DFT results

Sr3Ca2Ag4 [No. 12] by r2SCAN => states at the Fermi level 0.66 per eV per atom
LaCu4Si3 [No. 123] by r2SCAN => states at the Fermi level 0.35 per eV per atom
GdYb2VO6 [No. 12] by r2SCAN+U => states at the Fermi level 1.05 per eV per atom
Ti6RuRh5 [Immm] by r2SCAN => states at the Fermi level 0.84 per eV per atom
Y4RhAl3 [Pmm2] by r2SCAN => states at the Fermi level 0.74 per eV per atom
Zr6Rh2N [C2/m] by r2SCAN => states at the Fermi level 0.87 per eV per atom
Sc5Mn [No. 12] by r2SCAN => states at the Fermi level 0.82 per eV per atom
Mg3Ir4Al [P4/mmm] by r2SCAN => states at the Fermi level 0.45 per eV per atom
RhPt7Bi2Sb2 [No. 139] by r2SCAN => states at the Fermi level 0.65 per eV per atom
Ni6Au2NS [No. 166] by r2SCAN => states at the Fermi level 0.71 per eV per atom
MnAu5Al2 [Pbam] by r2SCAN => states at the Fermi level 0.23 per eV per atom
Rh2CuIn [No. 123] by r2SCAN => states at the Fermi level 0.80 per eV per atom
CaScPt2Zn2 [No. 164] by r2SCAN => states at the Fermi level 0.67 per eV per atom
SrNiIn4 [No. 63] by r2SCAN => states at the Fermi level 0.37 per eV per atom
Ba3Pt2Sn7 [No. 65] by r2SCAN => states at the Fermi level 0.53 per eV per atom
Zr6PtGe2 [P-62m] by r2SCAN => states at the Fermi level 0.88 per eV per atom